First-principles data

Task: estimate the r²SCAN+rVV10 result for Y$_8$Ge$_3$TeSe$_4$ (space group R-3m).
Answer: energy above hull 26 meV/atom, cohesive energy 5.48 eV/atom, states at Fermi level 0.22 per eV per atom, unenhanced Sommerfeld coefficient 8.3 mJ/(mol K²), density 5.66 g/cm³ and formation energy with spin-orbit coupling -1.714 eV/atom